Crystal & Symmetry & System & Method & Mean width of the phonons, as a share of their frequency, at 300 K by the Boltzmann equation in r2SCAN [%] & Share of the lattice thermal conductivity that is tunnelling between modes at 300 K by the Boltzmann equation in r2SCAN [%] \\
\hline
Cu2BeSnTe4 & I-42m & temperature: 300 & Boltzmann equation in r²SCAN & 1.13 & 0.68 \\